First-principles data

[DFT-r2SCAN] CdInGaGeN4 (space group P1, no. 1): net magnetization = 0.0 μB/atom
[DFT-r2SCAN] C15 LaRh2 (space group Fd-3m, no. 227): net magnetization = 0.0 μB/atom
[HSE06+D3] SmAlH6 (space group R-3m, no. 166) (remark: 4f moments left out): net magnetization = 0.0 μB/atom
[DFT-r2SCAN] ordered Hf0.5Ti0.5Pd (space group P21/m, no. 11): net magnetization = 0.0 μB/atom
[DFT (LDA)] U2PN2 (space group P-3m1): net magnetization = 0.2 μB/atom
[PBEsol+U] Li3UO4 (space group I4/mmm): net magnetization = 0.1 μB/atom
[r2SCAN+rVV10] CuC10O2N2H8S2 (space group P-1, no. 2): net magnetization = 0.0 μB/atom
[r2SCAN+rVV10] MnTi4S8 (space group P-3m1, no. 164) (remark: the magnetic order is undecided): net magnetization = 0.2 μB/atom
[r2SCAN+rVV10] PbReO4Cl (space group Pmn21): net magnetization = 0.0 μB/atom
[r2SCAN+rVV10] Bi2MgTiO6 (space group P21/c, no. 14): net magnetization = 0.0 μB/atom
[r2SCAN+rVV10] CeGaBr (space group P-3m1, no. 164): net magnetization = 0.0 μB/atom
[HSE06+D3] AgAsO3 (space group R-3): net magnetization = 0.0 μB/atom